First-principles data

tetragonal LiGdCl4 in I4_1/a, (101) surface plane, terminated by Cl over Li by DFT (r2SCAN) -> surface energy γ 0.26 J/m^2
orthorhombic YCo3 in Cmcm, (110) surface plane by DFT (r2SCAN) -> surface energy γ 1.60 J/m^2
MgB in R-3m, (0001) surface, ending in Mg over 2 B by DFT (r2SCAN) -> surface energy γ 0.94 J/m^2
Rb2KGdI6 in C2, (100) surface by r²SCAN+rVV10 (remark: perhaps lowered by a distortion) -> surface energy γ 0.22 J/m^2